CaRhAg (space group Imma) was studied in DFT-r2SCAN, where its interband ε2 (3 eV) equals 9.9 and its interband ε2 (5 eV) equals 3.9.

Within DFT-r2SCAN, PrIrGe (space group Pnma) is found to have an interband ε2 (3 eV) of 17 and an interband ε2 (5 eV) of 11.

Within DFT-r2SCAN, Yb$_2$IrGe$_2$ (space group C2/m) is found to have an interband ε2 (3 eV) of 11 and an interband ε2 (5 eV) of 7.9.

Ca$_2$Rh$_5$Ga$_2$Sb (space group P4/mbm) was studied in DFT-r2SCAN, where its interband ε2 (0.5 eV) equals 43, its interband ε2 (0.75 eV) equals 22, its interband ε2 (1 eV) equals 23, its interband ε2 (1.25 eV) equals 27, its interband ε2 (1.5 eV) equals 26 and its interband ε2 (2 eV) equals 17.

Within r²SCAN+rVV10, CaZrBi (space group P4/nmm) is found to have an interband ε2 (0.5 eV) of 0.73, an interband ε2 (0.75 eV) of 4.7, an interband ε2 (1 eV) of 9.3, an interband ε2 (1.25 eV) of 14, an interband ε2 (1.5 eV) of 19 and an interband ε2 (2 eV) of 8.7.

Within DFT-r2SCAN, Nb$_6$RuPd (space group I4/mmm) is found to have an interband ε2 (0.5 eV) of 94, an interband ε2 (0.75 eV) of 95, an interband ε2 (1 eV) of 70, an interband ε2 (1.25 eV) of 61, an interband ε2 (1.5 eV) of 51 and an interband ε2 (2 eV) of 32.

TiPd$_6$Hg (space group P4/mmm) was studied in DFT-r2SCAN, where its interband ε2 (0.5 eV) equals 42, its interband ε2 (0.75 eV) equals 27, its interband ε2 (1 eV) equals 26, its interband ε2 (1.25 eV) equals 30, its interband ε2 (1.5 eV) equals 40 and its interband ε2 (2 eV) equals 43.

La$_6$Ge$_2$TeSe$_3$ (space group C2/m) was studied in r²SCAN+rVV10, where its interband ε2 (3 eV) equals 6.4 and its interband ε2 (5 eV) equals 8.6.

Within DFT-r2SCAN, Pd$_8$CuTe$_2$ (space group Immm) is found to have an interband ε2 (3 eV) of 10 and an interband ε2 (5 eV) of 5.6.

Y4GaGeN (space group Cmcm) was studied in DFT-r2SCAN, where its interband ε2 (0.5 eV) equals 23, its interband ε2 (0.75 eV) equals 29, its interband ε2 (1 eV) equals 26, its interband ε2 (1.25 eV) equals 22, its interband ε2 (1.5 eV) equals 21 and its interband ε2 (2 eV) equals 14.

MgZr$_2$Ti (space group P4/mmm) was studied in DFT-r2SCAN, where its interband ε2 (0.5 eV) equals 43, its interband ε2 (0.75 eV) equals 41, its interband ε2 (1 eV) equals 39, its interband ε2 (1.25 eV) equals 40, its interband ε2 (1.5 eV) equals 44 and its interband ε2 (2 eV) equals 26.

PaTcH$_5$ (space group Immm) was studied in DFT-r2SCAN, where its interband ε2 (3 eV) equals 16 and its interband ε2 (5 eV) equals 7.0.

YCuGa$_2$Al (space group I$\bar{4}$m2) was studied in DFT-r2SCAN, where its interband ε2 (3 eV) equals 14 and its interband ε2 (5 eV) equals 9.4.

Y3RhPt2In3 (space group P-62m) was studied in DFT-r2SCAN, where its interband ε2 (3 eV) equals 11 and its interband ε2 (5 eV) equals 8.6.

Within DFT-r2SCAN, Y2Rh4Ga3Ge (space group P-4m2) is found to have an interband ε2 (3 eV) of 9.7 and an interband ε2 (5 eV) of 6.7.

Sc$_5$Ni$_2$ (space group Ibam) was studied in DFT-r2SCAN, where its interband ε2 (0.5 eV) equals 42, its interband ε2 (0.75 eV) equals 32, its interband ε2 (1 eV) equals 23, its interband ε2 (1.25 eV) equals 25, its interband ε2 (1.5 eV) equals 26 and its interband ε2 (2 eV) equals 18.

Within r²SCAN+rVV10, LiHg$_2$I (space group Cmcm) is found to have an interband ε2 (3 eV) of 5.1 and an interband ε2 (5 eV) of 4.7.

Y$_6$Pt$_5$Au (space group Cmmm) was studied in DFT-r2SCAN, where its interband ε2 (0.5 eV) equals 17, its interband ε2 (0.75 eV) equals 6.4, its interband ε2 (1 eV) equals 4.3, its interband ε2 (1.25 eV) equals 4.2, its interband ε2 (1.5 eV) equals 5.8 and its interband ε2 (2 eV) equals 9.2.

LaAu$_2$In$_4$ (space group Pnma) was studied in DFT-r2SCAN, where its interband ε2 (3 eV) equals 17 and its interband ε2 (5 eV) equals 4.9.

Within DFT-r2SCAN, Na$_3$Pt$_4$Ge$_4$ (space group I$\bar{4}$3m) is found to have an interband ε2 (0.5 eV) of 16, an interband ε2 (0.75 eV) of 22, an interband ε2 (1 eV) of 18, an interband ε2 (1.25 eV) of 27, an interband ε2 (1.5 eV) of 24 and an interband ε2 (2 eV) of 12.

Within DFT-r2SCAN, Hf$_6$CoSb$_2$ (space group P$\bar{6}$2m) is found to have an interband ε2 (0.5 eV) of 43, an interband ε2 (0.75 eV) of 30, an interband ε2 (1 eV) of 24, an interband ε2 (1.25 eV) of 28, an interband ε2 (1.5 eV) of 29 and an interband ε2 (2 eV) of 18.

Within r²SCAN+rVV10, InSe (space group Pmmn) is found to have an interband ε2 (0.5 eV) of 0.04, an interband ε2 (0.75 eV) of 0.19, an interband ε2 (1 eV) of 0.23, an interband ε2 (1.25 eV) of 0.61, an interband ε2 (1.5 eV) of 2.9 and an interband ε2 (2 eV) of 5.7.

Hf$_2$ZrNb (space group P4/mmm) was studied in DFT-r2SCAN, where its interband ε2 (3 eV) equals 11 and its interband ε2 (5 eV) equals 12.

CeAl$_2$Ge$_2$ (space group P$\bar{3}$m1) was studied in DFT-r2SCAN, where its interband ε2 (0.5 eV) equals 31, its interband ε2 (0.75 eV) equals 25, its interband ε2 (1 eV) equals 16, its interband ε2 (1.25 eV) equals 12, its interband ε2 (1.5 eV) equals 11 and its interband ε2 (2 eV) equals 15.

Within DFT-r2SCAN, Hf3ZrZnGa11 (space group P4mm) is found to have an interband ε2 (3 eV) of 25 and an interband ε2 (5 eV) of 12.

Mn6Ni16As7 (space group Fm-3m) was studied in DFT-r2SCAN, where its interband ε2 (3 eV) equals 13 and its interband ε2 (5 eV) equals 6.2.

TiTa$_2$Nb (space group P4/mmm) was studied in DFT-r2SCAN, where its interband ε2 (0.5 eV) equals 152, its interband ε2 (0.75 eV) equals 59, its interband ε2 (1 eV) equals 32, its interband ε2 (1.25 eV) equals 21, its interband ε2 (1.5 eV) equals 14 and its interband ε2 (2 eV) equals 8.2.

Within DFT-r2SCAN, BaZnGa (space group Imm2) is found to have an interband ε2 (3 eV) of 15 and an interband ε2 (5 eV) of 3.6.

Sr3Ni2Cu4P6 (space group Immm) was studied in DFT-r2SCAN, where its interband ε2 (3 eV) equals 6.7 and its interband ε2 (5 eV) equals 7.8.

Nb$_2$AuGa$_3$ (space group P6$_3$/mmc) was studied in DFT-r2SCAN, where its interband ε2 (3 eV) equals 15 and its interband ε2 (5 eV) equals 15.

La$_2$Al$_3$Ge (space group Pmm2) was studied in DFT-r2SCAN, where its interband ε2 (3 eV) equals 15 and its interband ε2 (5 eV) equals 8.8.

Within DFT-r2SCAN, VFe$_8$ (space group I4/mmm) is found to have an interband ε2 (3 eV) of 19 and an interband ε2 (5 eV) of 6.3.